* AlCa$_{2}$O$_{6}$Ta (P4mm): r2SCAN shifted to the HSE06 gap ordinary-ray index of refraction at a wavelength of 589 nm 2.06, index of refraction for c-polarized light (589 nm) 1.98
* IrNpSn (Amm2), tin-119 Mössbauer spectra: r2SCAN average Mössbauer isomer shift (IS) referenced to CaSnO$_{3}$ or SnO$_{2}$ 1.66 mm/s
* corundum (aluminium oxide), Zr at the Al position next to Si at the Al position: HSE06 metastable (2+/+) CTL above the VBM 5.56 eV, metastable (2+/+) CTL below the CBM 2.54 eV, metastable (+/0) CTL above the VBM 5.24 eV, metastable (+/0) CTL below the CBM 2.86 eV, metastable (0/-) CTL above the VBM 7.40 eV, metastable (0/-) CTL below the CBM 0.71 eV
* (001) InPd$_{2}$Sb surface (P2$_{1}$/c), 9.2 Å thick film: HSE06 computed energy band gap 0.0 eV
* Zn4MnFe3O8 (P1): r2SCAN+U (remark: the magnetic order is undecided) magnetic moment per atom 0.0 μB per atom
* wurtzite magnesium telluride (P6$_{3}$mc): the study of doping limits (r2SCAN, against HSE06's band edges) p-type dopability limit above the valence band edge 0.13 eV, n-type dopability limit below the conduction-band minimum (CBM) -0.06 eV
* CoCl$_{3}$ (cobalt trichloride) (P$\bar{3}$1m), two-dimensional crystal, 1 layer thick: r2SCAN+rVV10 cleaving energy 0.2 J m-2
* AgInZn (F$\bar{4}$3m): SG4 volume 21 A^3/atom
* AuS$_{6}$Y$_{3}$ (P$\bar{1}$): r2SCAN elastic stiffness constant C$_{44}$ 30.4 GPa, elastic stiffness constant C$_{55}$ 34.4 GPa, elastic stiffness constant C$_{66}$ 19.1 GPa, elastic stiffness constant C$_{14}$ 0.9 GPa, elastic stiffness constant C$_{15}$ 1.6 GPa, elastic stiffness constant C$_{16}$ 7.3 GPa
* Sr2PaVS6 (P21/c): r2SCAN valence-band effective DOS at 300 K 1.1e+20 cm⁻³, ΔE to next VB (same spin) 0.00 eV, energy separation between the spin-up and spin-down valence-band maxima 0.87 eV
* MnP-type nickel monosilicide: PBEsol isotropic modulus of rigidity 87.4 GPa, isotropic Young's modulus 226 GPa, Poisson's ratio of a randomly oriented polycrystal 0.296, C$_{11}$ 293 GPa, C$_{12}$ 182 GPa, C$_{13}$ 102 GPa; vs experiment: NiSi (Pnma): Young's modulus = 132 GPa (average in polycrystalline thin film)
* HfSn$_{2}$Ta$_{2}$Zr (I4mm): r2SCAN lightness (L*) 76, a* coordinate in CIELAB color space 2, b* 2, chroma C* 3
* CrRh$_{2}$Sn (P4/mmm): HSE06 computed energy band gap 0.0 eV
* InSe$_{3}$YZn (Cmcm): r2SCAN+rVV10 m$_{e}$* along a 0.37 m_e, m$_{e}$* along b 0.81 m_e, electron mass parallel to the c-axis 1.6 m_e
* Ba$_{2}$Ca$_{2}$Mg (I4/mmm): r2SCAN average net Bader charge per Ba atom 0.79 e, average net Bader charge per Mg atom -1.18 e
* Ca$_{3}$LaSr$_{2}$ (P4/mmm): PBEsol+D3(BJ) ΔE$_{f}$ 0.1 eV/atom
* CaGeO$_{5}$Ti (C2/c): HSE06 computed E$_{g}$^dir 4.53 eV
* Li$_{2}$Sr$_{3}$ (P4$_{2}$/mnm): r2SCAN lightness (L*) 92, a* coordinate in CIELAB color space 0.00, b* 6, chroma C* 6
* Y4AuTeS2 (P2/m): r2SCAN ρλ product along the least favorable axis 36.2 ×10⁻¹⁶ Ω m²
* K$_{2}$PtF$_{6}$ (potassium hexafluoroplatinate) (Fm$\bar{3}$m): PET-MAD-S 1.6 (machine-learned potential) (remark: without LO-TO splitting) highest Γ-point phonon frequency 596 cm^-1
* (20$\bar{2}$3) AsLaPd surface (P6$_{3}$/mmc): PBEsol surface energy γ 1.2 J m-2
* Ni$_{3}$TeO$_{6}$ (trinickel tellurate) (R$\bar{3}$): r2SCAN+U shifted to the HSE06 gap refractive index in the long-wavelength limit 2.01, optical dielectric constant 4.04, index of refraction at 589 nm 2.06, long-wavelength refractive-index anisotropy 0.019, birefringence at a wavelength of 589 nm 0.022, Abbe's number 28
* La12AlSi5 (Immm): r2SCAN lightness (L*) 80, a* coordinate in CIELAB color space -1, b* 3, chroma C* 3
* BaPtBiSb (Cmcm): r2SCAN+rVV10 bulk modulus 62 GPa
* CaCuSi$_{3}$ (I4mm): r2SCAN Cu–Si nearest-neighbor distance 2.34 Å, Ca–Si nearest-neighbor distance 3.13 Å
* Nb3MoRu2 (Cmmm): PBEsol lowest q = 0 optical phonon frequency ν$_{opt}$ (minus sign if imaginary) 119.7 cm^-1, electron-phonon coupling parameter 0.694, electronic mean free path at T = 300 K 5.451 nm
* B$_{2}$MgO$_{6}$Zr (R$\bar{3}$): r2SCAN shear modulus 82.3 GPa, elastic modulus 209 GPa, Poisson's ratio σ 0.27, theoretical density 3.91 g/cm^3, bulk modulus 145 GPa, universal anisotropy index A^U 0.77
* ZnSiO3 (R3c): r2SCAN optical dielectric constant 3.72, lowest optical phonon frequency ω$_{opt}$(Γ) 104 cm^-1, highest Γ-point phonon frequency including LO–TO splitting 883 cm^-1, average polar-mode frequency ⟨ω⟩ 135 cm^-1
* KDy(SO4)2·H2O (P21/c), (010) surface, ending in OH over OH and O, from the bulk band edges: HSE06 (remark: 4f levels left out) surface electron affinity χ 1.2 eV
* ordered W$_{0.5}$Mo$_{0.5}$ (Cmmm): PET-OMAD-S (machine-learned potential) VRH shear modulus G 106.3 GPa, Hill-averaged Young's modulus 282.8 GPa, Poisson's ratio (Voigt–Reuss–Hill average) 0.331, v$_{L}$ (polycrystal) 5.298 km s⁻¹, polycrystalline transverse sound velocity 2.666 km s⁻¹, Debye temperature from elastic constants 356.7 K
* C$_{21}$H$_{15}$BiO$_{6}$ (R3): r2SCAN+rVV10 shifted to the HSE06 gap ordinary-ray index of refraction at a wavelength of 589 nm 1.99, index of refraction for c-polarized light (589 nm) 1.78
* Au$_{2}$BPd$_{3}$ (Immm): r2SCAN DOS(E$_{F}$) (with SOC) 0.31 per eV per atom